First-principles data

When zinc-blende boron phosphide ([110] axis strained uniaxially by +1%) is calculated with PBEsol on HSE06 bands + spin-orbit coupling, the electron mobility averaged over all directions at 300 K is 1709 cm2/V·s, the electron mobility along the stress direction at 300 K is 2710 cm2/V·s, the average μe perpendicular to the stress direction at T = 300 K is 1208 cm2/V·s, the orientation-averaged mobility of holes at 300 K is 1572 cm2/V·s, the μh along the stress axis at 300 K is 1318 cm2/V·s and the 300 K mobility of holes averaged over directions perpendicular to the stress is 1700 cm2/V·s. Experiment gives unstrained BP (F-43m) a hole mobility of 500 cm²/(V s) (300 K, drift mobility, purest material). Experiment gives unstrained BP (zincblende, F-43m) an electron mobility of 120 cm²/(V s).

When orthorhombic ordered Sc0.25Ga0.5Al0.25N (Cmmm) (+3% biaxial strain parallel to (010)) is calculated with PBEsol on HSE06 bands + spin-orbit coupling (remark: doubtful), the electron mobility averaged over all directions at 300 K is 448.2 cm2/V·s, the average electron mobility in the strained plane at 300 K is 440.0 cm2/V·s and the out-of-plane electron mobility at 300 K under in-plane strain is 464.7 cm2/V·s.